SrNi2Al9 (P6/mmm) by DFT-r2SCAN -> formation enthalpy -0.38 eV atom⁻¹
PbGa₂O₄ (Ama2) by r²SCAN+rVV10 -> shear modulus μ 32 GPa, Young's modulus (Y) 84 GPa
Ti₂Li (I4/mmm) by DFT-PBEsol -> resistivity ρ at 300 K 27.3 uOhm cm
NbTe4 (P4/mcc) by r²SCAN+rVV10 -> mass per unit volume 6.81 g/cm3, E_hull (compound itself excluded from the hull) 18 meV per atom, E_coh 3.72 eV atom⁻¹, density of states at the Fermi energy 0.29 per eV per atom
Li₂MgAg₃ (P3̄m1) by DFT-PBEsol -> mass per unit volume 6.245 g/cm3, ⟨dNN⟩ 2.712 Å, a 4.493 Å, c 5.503 Å, mean nearest-neighbour (NN) distance of magnesium for a coordination number of 8 2.778 Å, mean nearest-neighbour (NN) distance of lithium for a coordination number of 8 2.740 Å
CaAlSiH (P3m1), -3% biaxial strain in the (0001) plane by DFT-PBEsol -> (0001) out-of-plane strain 2.970 %
MoRu (P6̄m2), (112̄0) slab, t_film = 6.9 Å by DFT-r2SCAN -> surface formation energy 2.83 J m⁻²
HgPb₃STe₃ (Pmm2) by DFT-PBEsol -> lowest zone-centre optic mode frequency (negative when imaginary) 22.57 1/cm
Ti₅S₈ (P3̄m1) by DFT-r2SCAN -> mass per unit volume 3.46 g/cm3, E_hull (compound itself excluded from the hull) 7 meV per atom, E_coh 5.22 eV atom⁻¹, density of states at the Fermi energy 0.56 per eV per atom
BaInGeH (P3m1) by DFT-r2SCAN -> total magnetic moment per atom 0.00 μB/atom
Zr₄SiBi₂ (I4/mcm) by DFT-PBE -> total magnetic moment per atom 0.00 μB/atom
SrCo(TeO₃)₂ (P2₁/c) by r²SCAN+U -> mass per unit volume 5.69 g/cm3